[HSE06+SOC] GeSb2Se4 (R3m), p-type conduction: maximum S²σ/τ at 300 K = 5.5 ×10¹⁰ W/(m K² s), maximum S²σ/τ at 600 K = 16 ×10¹⁰ W/(m K² s), maximum S²σ/τ at 900 K = 26 ×10¹⁰ W/(m K² s)